Computed values

r2SCAN meta-GGA predicts that CaGe₂Zn₄ [P2/m] has an avg. Im ε_inter for λ from 800 to 2500 nm of 22. r2SCAN meta-GGA predicts that MoRu6Al5 [Cmmm] has an avg. Im ε_inter for λ from 800 to 2500 nm of 19. r2SCAN meta-GGA gives CaCoIrB2 [I-4m2] an avg. Im ε_inter for λ from 800 to 2500 nm of 33. r2SCAN meta-GGA predicts that InNi₃Te₂ [I4/mmm] has an avg. Im ε_inter for λ from 800 to 2500 nm of 27. r2SCAN meta-GGA gives Ir₅NiRu₄ [P4/mmm] an avg. Im ε_inter for λ from 800 to 2500 nm of 85. r2SCAN meta-GGA predicts that Au₂In₃IrY₃ [P-62m] has an avg. Im ε_inter for λ from 800 to 2500 nm of 26. r2SCAN meta-GGA predicts that MgFeRh2 [P4/mmm] has an avg. Im ε_inter for λ from 800 to 2500 nm of 18. r2SCAN+rVV10 predicts that BiPdSr [Pnma] has an avg. Im ε_inter for λ from 800 to 2500 nm of 17. r2SCAN meta-GGA predicts that RhRu₅Ta₆ [C2/m] has an avg. Im ε_inter for λ from 800 to 2500 nm of 38. r2SCAN meta-GGA predicts that Ga₁₆Ir₃La₄ [P4/mmm] has an avg. Im ε_inter for λ from 800 to 2500 nm of 29. r2SCAN meta-GGA gives Al₃RuSc₄ [P4/mmm] an avg. Im ε_inter for λ from 800 to 2500 nm of 20. r2SCAN meta-GGA predicts that AlAu₂BaGe [P4/nmm] has an avg. Im ε_inter for λ from 800 to 2500 nm of 25. r2SCAN meta-GGA predicts that Sc2InAl [P4/mmm] has an avg. Im ε_inter for λ from 800 to 2500 nm of 28. r2SCAN meta-GGA gives Ag₅Al [Pmmn] an avg. Im ε_inter for λ from 800 to 2500 nm of 23. r2SCAN meta-GGA predicts that Cu5Ag4 [I4/mmm] has an avg. Im ε_inter for λ from 800 to 2500 nm of 5.6. r2SCAN meta-GGA predicts that Ag3In [Pmmn] has an avg. Im ε_inter for λ from 800 to 2500 nm of 23. r2SCAN meta-GGA predicts that Cd₂NdPd [Cmcm] has an avg. Im ε_inter for λ from 800 to 2500 nm of 33. r2SCAN meta-GGA gives Ca₃Ge₃Pd₂ [Cmcm] an avg. Im ε_inter for λ from 800 to 2500 nm of 25. r2SCAN meta-GGA predicts that GeHoPd₂ [Pnma] has an avg. Im ε_inter for λ from 800 to 2500 nm of 31. r2SCAN meta-GGA gives InNb₁₄W [P4/mmm] an avg. Im ε_inter for λ from 800 to 2500 nm of 59. r2SCAN meta-GGA gives SrCu3Au2 [P6/mmm] an avg. Im ε_inter for λ from 800 to 2500 nm of 26. r2SCAN meta-GGA predicts that HfPdZn₂ [F-43m] has an avg. Im ε_inter for λ from 800 to 2500 nm of 31. r2SCAN meta-GGA predicts that AlCu₃Ge₄Y₂ [P-4m2] has an avg. Im ε_inter for λ from 800 to 2500 nm of 32. r2SCAN meta-GGA predicts that SnYZn₂ [P4/mmm] has an avg. Im ε_inter for λ from 800 to 2500 nm of 28. r2SCAN meta-GGA gives CuHf₆Te₂ [P-62m] an avg. Im ε_inter for λ from 800 to 2500 nm of 40. r2SCAN meta-GGA gives Hf₂P₃Y [P-3m1] an avg. Im ε_inter for λ from 800 to 2500 nm of 23. r2SCAN meta-GGA gives CoPd [Cmmm] an avg. Im ε_inter for λ from 800 to 2500 nm of 34. r2SCAN meta-GGA gives CoNb₂Si₂ [Immm] an avg. Im ε_inter for λ from 800 to 2500 nm of 31. r2SCAN meta-GGA gives Ag₄FS₂ [Cmcm] an avg. Im ε_inter for λ from 800 to 2500 nm of 6.0. r2SCAN+rVV10 predicts that STe₂Y₆ [C2/m] has an avg. Im ε_inter for λ from 800 to 2500 nm of 24. r2SCAN meta-GGA gives As₃La₂Pd₆ [P-62m] an avg. Im ε_inter for λ from 800 to 2500 nm of 34. r2SCAN meta-GGA gives Cu₃Pt₃Ti₂ [R32] an avg. Im ε_inter for λ from 800 to 2500 nm of 25.